* nickel(II) aluminate (space group Cm): HSE06 magnitude of the largest Ni magnetic moment within atomic spheres 1.69 Bohr magnetons
* PtTe2 on Mo0.5W0.5Se2: r²SCAN+rVV10 with HSE06 band edges conduction band discontinuity ΔEc (positive if higher in the top layer) -0.224 eV
* zinc molybdenum oxide (space group I41/a): r²SCAN harmonic mean of the directional hole effective masses 2.958 m_e
* Nb3GaCN (space group P-3m1): r²SCAN principal component of the electric field gradient at the gallium site -14.2 ×10²¹ V/m², ηQ(Ga) 0.00, magnitude of the Ga quadrupole coupling constant 58.8 MHz, highest Ga NQR frequency 29.4 MHz, principal component of the electric field gradient at the carbon site -0.18 ×10²¹ V/m², ηQ(C) 0.00
* Li4Pt2AlGe (space group P-4m2): r²SCAN unscreened Drude ħω_p 6.49 eV, smallest principal Drude plasma energy ħω_p 5.77 eV, energy of the lowest-lying plasmon 15.50 eV, plasmonic FOM (−Re ε/Im ε) at 633 nm 2.8, solar absorptance of an opaque sample 21 %, daylight transmission at 10 nm thickness 51 %
* tetrahydroxydiborane (space group P21/c): r²SCAN+rVV10 average QTAIM atomic volume of H 1.6 Å^3, average QTAIM atomic volume of B 5.0 Å^3, average QTAIM atomic volume of O 16.8 Å^3
* 4H-carborundum (space group P63mc), B_{C}–Mg_{Si} pair: HSE06 (remark: B_C–Mg_Si can rearrange into a lower defect) (−1/−2) defect level above the top of the valence band 1.87 eV, (−1/−2) defect level below the bottom of the conduction band 1.27 eV, (−2/−3) defect level above the top of the valence band 3.05 eV, (−2/−3) defect level below the bottom of the conduction band 0.09 eV
* EuAu2GaAl (space group P4/nmm): r²SCAN DOS(EF) (with SOC) 0.89 per eV per atom
* MgSn2I6 (space group C2/m): GLLB-SC electron band mass 0.47 m_e
* Gd(SH)S (space group P21/m): r²SCAN shifted to the HSE06 gap long-wavelength index of refraction 2.31, electronic contribution to the dielectric constant 5.35, RI at 589 nm 2.43, birefringence Δn at long wavelengths 0.094, refractive-index anisotropy at 589 nm 0.117, Abbe number (νd) 15
* CaAgSeCl (space group R-3m): SevenNet-0+D3(BJ) (machine-learned potential) mean atomic volume 23.7 Å³ per atom
* silver tetrathioarsenate (space group Pmn21), (110) face, outermost layer Ag, subsurface S: r²SCAN outward relaxation of surface Ag atoms relative to the slab center -0.72 angstrom
* Li4WO5 (space group P-1), W vacancy: r²SCAN with HSE06 band edges (+1/0) defect level above the top of the valence band 1.72 eV, (+1/0) defect level below the bottom of the conduction band 3.33 eV, (0/−1) defect level above the top of the valence band 2.28 eV, (0/−1) defect level below the bottom of the conduction band 2.78 eV
* BiCuSnS4 (space group Imma): r²SCAN elastic stiffness constant C44 35.3 GPa, elastic stiffness constant C55 29.6 GPa, elastic stiffness constant C66 21.0 GPa
* Mg2Zn2In (space group Cmmm): r²SCAN unscreened plasma frequency 8.42 eV, rms electron group velocity at EF 12.8 ×10⁵ m/s, ρ0 × λ 9.30 ×10⁻¹⁶ Ω m², minimum plasma energy ħω_p 7.93 eV, ωp,max 9.04 eV, figure of merit ρλ along the optimal transport axis 8.39 ×10⁻¹⁶ Ω m²
* corrosive sublimate (space group Cmc21): r²SCAN+D3(BJ) (remark: doubtful) electron band mass 0.53 m_e
* MgZrN2 (space group Pnma), mobile holes (h⁺): HSE06 + spin-orbit coupling maximum power factor per unit relaxation time (PF/τ) at 300 K 4.9 ×10¹⁰ W/(m K² s), maximum power factor per unit relaxation time (PF/τ) at 600 K 16 ×10¹⁰ W/(m K² s), maximum power factor per unit relaxation time (PF/τ) at 900 K 36 ×10¹⁰ W/(m K² s)
* CaIrO3 (space group Cmcm): r²SCAN spin-orbit-corrected cohesive energy E_coh 5.32 eV/atom
* Rb2CaHgF6 (space group Fm-3m): r²SCAN principal component of the electric field gradient at the rubidium site 0.00 ×10²¹ V/m², principal component of the electric field gradient at the calcium site 0.00 ×10²¹ V/m², principal component of the electric field gradient at the mercury site 0.00 ×10²¹ V/m², principal component of the electric field gradient at the fluorine site 5.60 ×10²¹ V/m², ηQ(F) 0.00
* Ag2ZnIn2S5 (space group Cm): r²SCAN (remark: signs depend on the cell's orientation) piezoelectric constant d31 -3.6 pC/N, piezoelectric constant d32 3.5 pC/N, piezoelectric constant d33 0.3 pC/N, piezoelectric constant d35 -5.9 pC/N
* Ba2Pt4In3Ge (space group P-4m2): r²SCAN Ba 5d projected DOS at the Fermi level (states/eV per Ba atom) 0.46, Pt 5d projected DOS at the Fermi level (states/eV per Pt atom) 0.26, In 5s projected DOS at the Fermi level (states/eV per In atom) 0.094, In 5p projected DOS at the Fermi level (states/eV per In atom) 0.47, Ge 4s projected DOS at the Fermi level (states/eV per Ge atom) 0.029, Ge 4p projected DOS at the Fermi level (states/eV per Ge atom) 0.68
* NbTi2C3 (space group P-3m1): PBEsol DOS within ~0.2 eV of EF 0.277 states/eV per atom
* LaPd2In2 (space group P21/m): r²SCAN wavelength at the reflectance minimum 440 nm, R_min at the reflectivity dip 38 %
* Ca6Sn2ON (space group Fm-3m): r²SCAN formation energy from the elements -1.40 eV/atom